formula	space group	system	functional	total magnetic moment in charge state +2 [μ_B]	total magnetic moment in charge state 0 [μ_B]	total magnetic moment in charge state -2 [μ_B]
monoclinic ZrO2	P21/c	interstitial H next to interstitial H	hybrid DFT (HSE06)	0	0	0